DFT results

1. LaRhAl<sub>4</sub>Si<sub>2</sub> (P4/mmm): r2SCAN shear modulus G 57.3 GPa, elastic modulus 146 GPa, Poisson ratio (ν) 0.27, density 4.64 g/cm^3, bulk modulus B 106 GPa, A^U 0.30
2. HfSiO4 (I41/amd), Ta on Si's site: r2SCAN with HSE06 band edges (remark: further charges may be stable) number of unpaired electrons per defect of charge +1 0.00, number of unpaired electrons per defect of charge 0 1, number of unpaired electrons per defect of charge -2 1
3. WPd<sub>3</sub> (I4/mmm), ε_[110] = -1%, uniaxial: TM calculated E<sub>gap</sub> 0.0 eV
4. La<sub>3</sub>Mg<sub>2</sub>Au<sub>3</sub>Al (Amm2): r2SCAN abs(C<sub>Q</sub>) for Al 1.60 MHz, max. NQR freq. (Al) 0.461 MHz
5. NbS<sub>2</sub>Br<sub>2</sub> (P-1): r2SCAN+rVV10 in-plane conduction-band effective mass 1.0 m0, electron DOS effective mass 2.9 m0, effective density of states at the conduction band edge at 300 K 1.3e+20 cm^-3, energy distance from the lowest conduction band to the next 0.44 eV, hole mass 2.9 m0, hole eff. mass (in-plane) 4.9 m0
6. CaMg<sub>2</sub>Se<sub>3</sub> (Immm): r2SCAN 1D u<sub>rms</sub>(Ca) at 0 K 0.051 Å, 1D u<sub>rms</sub>(Mg) at 0 K 0.065 Å, 1D u<sub>rms</sub>(Se) at 0 K 0.043 Å
7. BiSb7O19 (Pc): r2SCAN shear modulus G 82 GPa, elastic modulus 204 GPa
8. Sc<sub>2</sub>TiO<sub>5</sub> (Cmc2<sub>1</sub>): HSE06 calculated E<sub>gap</sub> 5.0 eV